compound, space group, theory, result
Rb₂LiRhBr₆, P3̄m1, DFT-PBEsol, volume of the unit cell (Z = 1) 294.0 Å³; volume per atom 29.40 Å³
Ba₄SnO₆, R3̄c, HSEsol, "volume of the unit cell (hexagonal axes, Z = 6) 1152 Å³; volume per atom 17.45 Å³"
Na₃Li₄Cu₁₈, P4/mmm, DFT-r2SCAN, volume of the unit cell 379.8 Å³; number of atoms in the cell 25
Zr4V5Mo3, P-6m2, DFT-r2SCAN, volume of the unit cell 209.8 Å³; number of atoms in the cell 12
SiH, R3̄m, HSE06+D3, "volume of the unit cell (hexagonal axes, 12 atoms) 201.4 Å³"
CsIBr₂ (cesium dibromoiodate(I)), P6₃/mmc, DFT-r2SCAN, volume of the unit cell (Z = 2) 494.6 Å³; volume per atom 61.82 Å³
TiNbMo14, Cmmm, PET-MAD-S 1.6 (machine-learned potential), volume of the unit cell 508.5 Å³; number of atoms in the cell 32
NbMoAs₂S₄, P2/m, DFT-r2SCAN, volume of the unit cell (16 atoms) 333.1 Å³